Simulation summary

Within WC, cubic WCoCa<sub>2</sub>O<sub>6</sub> [Fm-3m] is found to have a conventional cell volume of 466.7 Å³ and a number of formula units Z of 4.